We ran r²SCAN+SOC on free carriers (electrons) in AgAlTeSe in I2₁2₁2₁ and found that its peak thermoelectric power factor per relaxation time at 300 K is 1.6 ×10¹⁰ W/(m K² s), its peak thermoelectric power factor per relaxation time at 600 K is 4.4 ×10¹⁰ W/(m K² s) and its peak thermoelectric power factor per relaxation time at 900 K is 8.0 ×10¹⁰ W/(m K² s).

When Sr₂GeAsN in P2₁/m (at 600 K) is calculated with DFT (r2SCAN), the ω at 50% κph accumulation (100 nm grains) is 55 cm-1 and the ω at 90% κph accumulation (100 nm grains) is 147 cm-1.

When ordered Fe₃Ge₀.₅Si₀.₅ in P4/mmm is calculated with DFT (r2SCAN), the imaginary part of the dielectric function at 633 nm is 19.

We ran r²SCAN+rVV10 on CsAuTe₃ in C2/c and found that its energy above the convex hull is 16 meV/atom, its energy of cohesion is 2.92 eV/atom, its calculated density is 6.31 g/cc and its heat of formation with spin-orbit effects included is -0.487 eV/atom.

When Pt₃Fe₃Cu₂ in Cmmm is calculated with PET-OMat-S (machine-learned potential), the E_f is -0.13 eV/atom.

When Ti₅GeSb₃ in P6₃/mcm is calculated with DFT (PBEsol), the atomic volume is 17.4 Å³ per atom.

When ordered Mg₀.₈Cd₀.₂S in I4/m is calculated with HSE06+D3, the E_f is -1.50 eV/atom.

We ran DFT (r2SCAN) on Cd2OSe in I-42d and found that its number of electrons in occupied 4d states per Cd atom is 9.9, its normalized first moment of the occupied Cd 4d projected density of states about the VBM is -7.44 eV, its number of electrons in occupied 2p states per O atom is 5.3, its normalized first moment of the occupied O 2p projected density of states about the VBM is -2.54 eV, its number of electrons in occupied 4p states per Se atom is 5.2 and its normalized first moment of the occupied Se 4p projected density of states about the VBM is -1.70 eV.

When Ag₃Se₂ in C2/m is calculated with DFT (r2SCAN), the wavelength of the reflectance dip is 740 nm and the reflectivity at the dip wavelength is 25 %.

When β-magnesium arsenide in P3̄m1 is calculated with r²SCAN+rVV10, the calculated density is 3.52 g/cc and the energy of cohesion is 3.07 eV/atom. Experiment gives Mg3As2 (phase not stated) a density of 3.148 g/cm³ (298 K, cubic).

When Bi2Ta3Nb3S12 in P-62m (temperature: 300) is calculated with DFT (r2SCAN) (remark: without scattering by electrons), the r2SCAN-BTE phonon thermal conductivity at 300 K, maximised over all directions is 10.49 W/m·K, the isotopically pure average lattice thermal conductivity at 300 K (r2SCAN, BTE) is 7.88 W/m·K, the κph,a (300 K, r2SCAN BTE) is 10.49 W/m·K, the κL along b at 300 K (r2SCAN, phonon BTE) is 10.49 W/m·K and the lattice thermal conductivity along the c axis at 300 K (BTE, r2SCAN) is 2.46 W/m·K.

We ran DFT (r2SCAN) on RbLu(SO4)2 in P2/c (at 300 K) and found that its cubic anharmonicity of the forces at classical thermal amplitudes as a percentage of the harmonic term is 12.